Simulation summary

Ba2Cu2Cd2S5 in C2/m, +1% uniaxial strain along [001] | r²SCAN | strain energy: 0.413 meV atom⁻¹ | uniaxial normal stress (compression negative): 0.554 GPa
tetradymite-type Sb2Te2Se in R-3m, tin at the antimony position | r2SCAN+rVV10 with HSE06 band edges | E(−1/0) - E_VBM: 0.00 eV | E_CBM - E(−1/0): 0.34 eV
tetragonal NbRu(101)/cubic ZrO2(111) junction | r2SCAN+rVV10 | shortest distance across the interface: 1.99 Å | interface dipole potential: 0.825 eV
Sn3IrF3 in R-3c | r2SCAN+rVV10 | heat of formation: -1.73 eV atom⁻¹
Ba2Cu2CoO2S2 in I4/mmm | HSE | computed E_g: 2.36 eV
CdCl2 in R-3m, electrons | HSE06 + spin-orbit coupling | Seebeck coefficient S at T = 600 K and doping concentration 1e+18 cm⁻³: -456 uV/K | Seebeck coefficient S at T = 600 K and doping concentration 1e+19 cm⁻³: -262 uV/K | Seebeck coefficient S at T = 600 K and doping concentration 1e+20 cm⁻³: -99 uV/K
Mg3PdCu2 in P4/mmm | r²SCAN | optical dielectric constant (real part, 633 nm): -13 | ε_2 at 633 nm: 12
La7AsS5 in Cmcm | r2SCAN+rVV10 | mean Bader charge on lanthanum atoms: 1.39 e | mean Bader charge on arsenic atoms: -1.89 e | mean Bader charge on sulfur atoms: -1.57 e
Rb2BiPuO6 in Fm-3m | r2SCAN shifted to the HSE06 gap | static index of refraction (electronic only): 2.58 | high-frequency relative permittivity: 6.65 | refractive index at 589 nm: 2.99 | absorption threshold for vertical transitions at α = 1 μm⁻¹: 2.34 eV | computed excess of the optical onset over the energy gap: 0.26 eV | absorption threshold for vertical transitions at α = 10 μm⁻¹: 2.80 eV
ReN in F-43m | r²SCAN | V/N: 12.0 Å³ per atom
LaInTeO6 in P-31c, at 300 K | r²SCAN | ω at 50% κ_ph accumulation: 57 cm^-1 | ω at 90% κ_ph accumulation: 160 cm^-1
high-temperature monoclinic BiPO4, lead at the bismuth position | DD-RSH-CAM (remark: further charges may be stable) | E(−1/+1) - E_VBM: 1.77 eV | E_CBM - E(−1/+1): 4.79 eV
Na3Ba2Th3F18 in Im-3m, (211) slab | r²SCAN | E_surf: 0.64 J m⁻²
In2Ga5As7 in I-4m2 | PET-OMAD-S (machine-learned potential) | heat of formation: -0.26 eV atom⁻¹
bixbyite In2O3 in Ia-3, defect pair of hafnium at the indium position and a fluorine interstitial | HSE (remark: Hf_In–F_i can rearrange into a lower defect; shallow levels aren't counted) | highest stable charge state q_max: 1 e | lowest stable charge state: 0 e
Y3Ag3SnS8 in R-3m | HSE06 + spin-orbit coupling | thermopower of the undoped material at 600 K assuming DOS-proportional scattering: -730 uV/K | thermopower of the undoped material at 900 K assuming DOS-proportional scattering: -490 uV/K
Zn2GaSiAs4 in I-42m | r²SCAN | abs. cross section per particle volume (small sphere in water, 400–700 nm): 5.1 μm²/μm³ | abs. cross section per particle volume (small sphere in water, 700–1350 nm): 14 μm²/μm³
C2H10Li2N2O8S2 in C2/c | r2SCAN+rVV10 | rms displacement u_rms of Li along [100] at T = 298 K: 0.124 Å | r.m.s. amplitude of vibration of lithium parallel to the b axis at 298 K: 0.126 Å | Li c-axis RMS displacement at 298 K: 0.125 Å | rms displacement u_rms of C along [100] at T = 298 K: 0.125 Å | r.m.s. amplitude of vibration of carbon parallel to the b axis at 298 K: 0.152 Å | C c-axis RMS displacement at 298 K: 0.110 Å
Zr4CoPdAs2 in Pm | r²SCAN | Co–As nearest-neighbor distance: 2.49 Å | Pd–As nearest-neighbor distance: 2.57 Å | Zr–Co nearest-neighbor distance: 2.65 Å | Zr–As nearest-neighbor distance: 2.74 Å
Sr6Cd2As2Te5 in R-3m, neutral tellurium vacancy | r2SCAN+rVV10 (remark: unsure) | change in total supercell magnetisation on introducing a vacancy: 0.00 μB
Cs3GaTe4 in Imm2 | r2SCAN+rVV10 | orbital-resolved DOS at E_F for Ga 4s (eV⁻¹ per Ga atom): 0.001 | orbital-resolved DOS at E_F for Ga 4p (eV⁻¹ per Ga atom): 0.007 | orbital-resolved DOS at E_F for Te 5s (eV⁻¹ per Te atom): 0.014 | orbital-resolved DOS at E_F for Te 5p (eV⁻¹ per Te atom): 0.77
CaCdPH in R-3m, at the lattice parameters of CaZnPH | SevenNet-l3i5 (machine-learned potential) (remark: without LO-TO splitting) | top zone-centre optical mode: 1111 cm^-1
Ta3TiV2C6 in P3m1 | HSE | V/N: 10.1 Å³ per atom
MgMn2Fe2(PO4)4 in Pm | r2SCAN+U | maximum spin moment within an atomic sphere: 4.04 μB
Cu4FeGe2S7 in C2, T = 300 K | r²SCAN | ω at 50% κ_ph accumulation: 38 cm^-1 | ω at 90% κ_ph accumulation: 62 cm^-1
Cr2RuIr9 in P4/mmm | r²SCAN | Drude plasma frequency: 5.49 eV | r.m.s. Fermi speed: 4.66 ×10⁵ m/s | product of resistivity and mean free path: 8.29 ×10⁻¹⁶ Ω m² | minimum plasma frequency: 3.36 eV | maximum plasma frequency: 6.29 eV | best-axis ρλ: 6.31 ×10⁻¹⁶ Ω m²
C2H6Hg2O6Se2 in C2/c, at 6 gigapascals | r2SCAN+D3(BJ) | V/N: 10.8 Å³ per atom
V6Mn5Fe in Immm | r²SCAN | occupation n_3d per V atom: 3.9 | occupied V 3d band center relative to the Fermi level: -1.98 eV | occupation n_3d per Mn atom: 5.8 | occupied Mn 3d band center relative to the Fermi level: -2.51 eV | occupation n_3d per Fe atom: 6.7 | occupied Fe 3d band center relative to the Fermi level: -3.07 eV
Pd5Au4Zn in P4/mmm | r²SCAN | bulk modulus B: 166 GPa
Tb3WO6(BO3) in P63, Tb vacancy, in the growth that favours it most | r2SCAN with HSE06 band edges (remark: further charges may be stable) | formation energy at the VBM for charge state +2: 2.98 eV | formation energy at the VBM for charge state +1: 4.41 eV | formation energy at the VBM for charge state 0: 5.94 eV | formation energy at the VBM for charge state -1: 7.43 eV | formation energy at the VBM for charge state -2: 9.02 eV | formation energy at the VBM for charge state -3: 11.11 eV
Rb2Pa2Te5 in Cmce | r2SCAN+rVV10 | m*_DOS (electrons): 1.3 m_0 | effective conduction band density of states (300 K): 3.7e+19 cm^-3 | energy separation to the next conduction band of the same spin: 0.05 eV | energy separation to the opposite-spin conduction band minimum: 0.38 eV | m_h: 4.4 m_0 | effective hole mass for density of states calculations: 2.7 m_0
La2GaN3 in C2/c, C on N's site, site 4e at 0 0.99 0.25 | HSE | E(0/+3) - E_VBM: 0.93 eV | E_CBM - E(0/+3): 1.70 eV | E(−1/0) - E_VBM: 0.95 eV | E_CBM - E(−1/0): 1.68 eV